We ran HSE06 on ordered BeTe0.25Se0.75 (Pmn2_1, no. 31) (carriers: holes) and found that its HSE06 hole effective mass along the lightest direction is 0.34 m_0, its maximum effective mass of holes over all directions with the HSE06 hybrid functional is 1.08 m_0, its assured hole density-of-states effective mass (HSE06) is 0.51 m_0, its Nv*K* for holes (HSE06) is 1.0, its assured HSE06 complexity factor for holes is 1.0 and its min[E_VB1(k) − E_VB2(k)] for the top two valence bands near the VBM (HSE06) is 0.10 eV.